{"formula": "SrCaPd₂In intermetallic", "sg": "Cc, #9", "xc": "DFT (LDA)", "unit-cell volume [Å³]": 454.1, "number of formula units Z": 4, "volume per atom [Å³]": 22.70}
{"formula": "La₄SiGeS₂", "sg": "I-4m2, #119", "xc": "r2SCAN+SOC", "unit-cell volume [Å³]": 452.5, "number of formula units Z": 2}
{"formula": "Na₂Li₂MgZnTe₄", "sg": "Cm, #8", "xc": "DFT (PBEsol)", "unit-cell volume [Å³]": 530.9, "number of atoms in the cell": 20}
{"formula": "CdZn₃SSe₃", "sg": "R3m, #160", "xc": "DFT (PBE)", "unit-cell volume (hexagonal axes) [Å³]": 578.3, "number of formula units Z": 3}